Calculated properties

(01-18)-oriented Ta3HfC4 surface (R-3m, No. 166) by the study of adsorption in HSE06 (starting from r²SCAN's structures) => adsorption energy of O by HSE06 -0.128 eV